Simulation summary

r²SCAN gives a pair made of a substitutional Ge impurity at the Zr site and a substitutional Cl impurity at the O site in monoclinic zirconia a transition level above valence band (+1/-1) of 3.09 eV.

HSE06 predicts that N on O's site in La2O2(SO4) in C2/c (site 8f at 0.09 0.37 0.79) has a transition level above valence band (+3/+2) of 1.21 eV, a transition level below conduction band (+3/+2) of 5.58 eV, a transition level above valence band (0/-1) of 1.88 eV and a transition level below conduction band (0/-1) of 4.91 eV.

PBE0 gives a pair made of a substitutional Sr impurity at the Hf site and a substitutional Ba impurity at the Hf site in monoclinic hafnium oxide a transition level above valence band (-2/-4) of 2.58 eV.

HSE06 gives Li in an interstitial position in vysotskite (palladium sulfide) in P4_2/m a transition level above valence band (+1/0) of 0.83 eV and a transition level below conduction band (+1/0) of 0.02 eV.

DD-RSH-CAM predicts that H in an interstitial position in In2TeSe2 in I4_1md has a transition level above valence band (+1/-1) of 1.92 eV and a transition level below conduction band (+1/-1) of 0.78 eV.

HSE06 gives Al on Si's site in amorphous SiO2 (mean over sites) (remark: this method failed its lab check; a learned potential made the glass; HSE06 spreads holes too much in silica) a transition level above valence band (0/-1) of 1.84 eV and a transition level below conduction band (0/-1) of 5.65 eV.

r²SCAN gives a substitutional S impurity at the Hf site in amorphous HfSiO (atomic ratio Hf:Si:O = 16.7:16.7:66.7) (mean over sites) (remark: the same calculation in HSE06 failed its lab check; a learned potential made the glass) a transition level above valence band (+2/+1) of 2.29 eV, a transition level above valence band (+1/0) of 0.36 eV, a transition level above valence band (0/-1) of 3.19 eV and a transition level above valence band (+2/0) of 1.32 eV.

r2SCAN with HSE06 band edges predicts that a vacancy on the Ag sublattice in TmAgSe2 in P2_12_12_1 (remark: 4f levels left out) has a transition level above valence band (0/-1) of 0.03 eV and a transition level below conduction band (0/-1) of 2.02 eV.

DD-RSH-CAM gives interstitial Si in Al2Si2O7 in C2/c a transition level above valence band (-1/-2) of 7.56 eV and a transition level below conduction band (-1/-2) of 2.14 eV.

HSE06 predicts that a vacancy on the N sublattice in La4N2Se3 in C2/c has a transition level above valence band (+3/+2) of 1.15 eV, a transition level below conduction band (+3/+2) of 1.24 eV, a transition level above valence band (+2/+1) of 2.10 eV and a transition level below conduction band (+2/+1) of 0.29 eV.

HSE06 gives the O self-interstitial in sodium zinc phosphate (NaZnPO4) in P2_1/c a transition level above valence band (+1/0) of 0.73 eV, a transition level below conduction band (+1/0) of 5.14 eV, a transition level above valence band (0/-2) of 3.70 eV and a transition level below conduction band (0/-2) of 2.17 eV.

r2SCAN with HSE06 band edges predicts that a substitutional N impurity at the O site in silver indium tungstate (AgInW2O8) in P2/c (site 4g at 0.38 0.12 0.9) has a transition level above valence band (0/-1) of 0.83 eV and a transition level below conduction band (0/-1) of 2.69 eV.

HSE06 predicts that a vacancy on the Se sublattice in AgInSeS in I2_12_12_1 (remark: further charges may be stable) has a transition level above valence band (+2/0) of 0.41 eV and a transition level below conduction band (+2/0) of 0.82 eV.

HSE06 predicts that Tm on Ba's site in Ruddlesden-Popper Ba2ZrO4 in I4/mmm (remark: further charges may be stable; 4f levels left out) has a transition level above valence band (+1/0) of 4.60 eV and a transition level below conduction band (+1/0) of 0.00 eV.

r2SCAN with HSE06 band edges gives a vacancy on the P sublattice in Ca3Al2P4 in C2/c (site 8f at 0.16 0.09 0.94) a transition level above valence band (0/-1) of 1.70 eV and a transition level below conduction band (0/-1) of 0.23 eV.

HSE06 gives a substitutional Fe impurity at the Si site in amorphous LaSiO (atomic ratio La:Si:O = 18.2:18.2:63.6) (mean over sites) (remark: this method failed its lab check; a learned potential made the glass) a transition level above valence band (0/-1) of 1.55 eV, a transition level below conduction band (0/-1) of 4.28 eV, a transition level above valence band (-1/-2) of 3.88 eV and a transition level below conduction band (-1/-2) of 1.96 eV.